Computed values

tetragonal Li<sub>2</sub>NiSn<sub>2</sub> [I4<sub>1</sub>/amd] by DFT-r2SCAN -> cell volume (Z = 4) 359.2 Å³
cubic CdRh<sub>2</sub>In [Fm-3m] by DFT-HSE06 -> unit cell volume (16 atoms) 259.6 Å³, volume per atom 16.22 Å³
Ba2B10O17 [P-1] by optB88-vdW -> unit cell volume (58 atoms) 621.2 Å³
WC-type RuB by DFT-r2SCAN -> volume of the conventional unit cell 20.10 Å³, number of atoms in the cell 2
orthorhombic BaTa<sub>2</sub>O<sub>6</sub> [Pbam] by DFT-r2SCAN -> unit cell volume 249.5 Å³, number of atoms in the cell 18
C18H14F4I2N2S2 [P-1] by r2SCAN+rVV10 -> cell volume V (42 atoms) 522.1 Å³
full-Heusler NbFe2Al [Fm-3m] by DFT-PBEsol -> volume of the conventional unit cell 200.0 Å³, number of atoms in the cell 16
tetragonal PdTi<sub>39</sub>N<sub>40</sub> [I4/m] by DFT-r2SCAN -> volume of the conventional unit cell (Z = 2) 1526 Å³
cubic KCaBi [F-43m] by DFT-r2SCAN -> unit cell volume (Z = 4) 492.4 Å³
tetragonal Ti<sub>4</sub>MoC<sub>4</sub> [I4/m] by DFT-r2SCAN -> volume of the conventional unit cell 201.6 Å³, number of formula units Z 2
monoclinic Ga<sub>2</sub>NP [Cm] by BEEF-vdW -> unit cell volume 130.7 Å³, number of formula units Z 2, volume per atom 16.34 Å³
chalcopyrite CdGeAs<sub>2</sub> [I-42d] by PET-OMAD-S (machine-learned potential) -> conventional cell volume 400.3 Å³, number of atoms in the cell 16
TlPbSbBr6 [P-31c] by r2SCAN+rVV10 -> volume of the conventional unit cell 667.3 Å³, number of atoms in the cell 18
tetragonal Cu4Sr4SOSe2F4 [I4mm] by DFT-HSE06 -> unit cell volume (32 atoms) 545.4 Å³
orthorhombic NbPt<sub>3</sub> [Pmmn] by PET-OMat-S (machine-learned potential) -> unit cell volume (Z = 2) 127.6 Å³
orthorhombic Mn<sub>2</sub>Fe<sub>2</sub>PdNi [Amm2] by DFT-PBEsol (remark: doubtful) -> cell volume 137.3 Å³, number of atoms in the cell 12
PtFe2Pd [P4/mmm] by PET-OMat-S (machine-learned potential) -> volume of the unit cell 55.54 Å³, number of atoms in the cell 4
Rb5KAsBi [P3m1] by DFT-HSE06 -> volume of the unit cell 376.9 Å³, number of atoms in the cell 8
cubic VIr<sub>3</sub> [Pm-3m] by DFT (LDA) -> unit cell volume (Z = 1) 53.48 Å³, volume per atom 13.37 Å³
Ba2Ca3Ag4 [P21/c] by DFT-r2SCAN -> unit-cell volume (Z = 2) 572.8 Å³
cubic BaRu<sub>2</sub>O<sub>6</sub> [Fm-3m] by DFT-r2SCAN -> unit cell volume (36 atoms) 466.6 Å³, volume per atom 12.96 Å³
orthorhombic SrMgSnSe<sub>4</sub> [Fdd2] by LAK -> unit cell volume (224 atoms) 6780 Å³, volume per atom 30.27 Å³
cubic K<sub>2</sub>GeH<sub>6</sub> [Fm-3m] by DFT-r2SCAN -> cell volume 484.9 Å³, number of atoms in the cell 36
CaHfO3 [R-3] by SevenNet-l3i5 (machine-learned potential) -> unit cell volume (hexagonal axes) 413.8 Å³, number of atoms in the cell 30
rhombohedral Th<sub>2</sub>SiTe<sub>2</sub> [R-3m] by r2SCAN+rVV10 -> volume of the conventional unit cell (hexagonal axes) 515.9 Å³, number of formula units Z 3
fcc Ag by PBEsol+D3(BJ) -> unit cell volume 63.69 Å³, number of atoms in the cell 4
monoclinic VMoAlGe<sub>3</sub> [Cm] by r2SCAN+SOC -> volume of the conventional unit cell (24 atoms) 354.1 Å³, volume per atom 14.76 Å³
Li3YBi2Se2S4 [P-3m1] by r2SCAN+D4 -> unit cell volume (Z = 1) 260.4 Å³, volume per atom 21.70 Å³
orthorhombic PbAg<sub>2</sub>GeO<sub>4</sub> [I222] by DFT-HSE06 -> volume of the unit cell (Z = 2) 239.3 Å³, volume per atom 14.95 Å³
cubic RuMo<sub>2</sub>Al [Fm-3m] by DFT-PBEsol -> volume of the unit cell 234.5 Å³, number of atoms in the cell 16
cubic W<sub>3</sub>Al [Pm-3n] by DFT-r2SCAN -> volume of the unit cell (8 atoms) 122.9 Å³
rhombohedral La<sub>2</sub>LuAlS<sub>6</sub> [R3] by optB88-vdW -> volume of the conventional unit cell (hexagonal axes) 688.1 Å³, number of atoms in the cell 30, volume per atom 22.94 Å³